DFT results

Within r²SCAN, CuInS3Zr in P21/m is found to have an elastic constant (C46) of 5.1 GPa.
BaCaZnBi2 in Cmc21 was studied in r²SCAN and r²SCAN+rVV10, where its highest polar longitudinal frequency equals 220 cm-1.
Within M08-HX, C3GaNSi3 in Pm is found to have a calculated band gap of 6.09 eV.
monoclinic ZrO2(11-1) on cubic SiC2N4(100) was studied in r²SCAN+rVV10, where its shortest distance across equals 1.62 Å.
Within r²SCAN, CuFe8Nb3 in R3m is found to have a magnetisation of 1.14 T and a spin polarisation at Fermi level of 18 %.
As2K5Rb in P3m1 was studied in r²SCAN+rVV10, where its formation energy equals -0.46 eV per atom.
C(P) in BaP2Si2 in P42mc was studied in r²SCAN with HSE06 band edges, where its emission width at 300 K (electron capture at charge 0) equals 0.35 eV.
Within r²SCAN, Ga2Mg3Ni4 in C2/m is found to have a states at the Fermi level of 0.48 per eV per atom.